{"compound": "NaHgAs", "space_group": "#129", "method": "r2SCAN meta-GGA", "relative energy of the MgAgAs-type (half-Heusler) polymorph [meV per atom]": -61}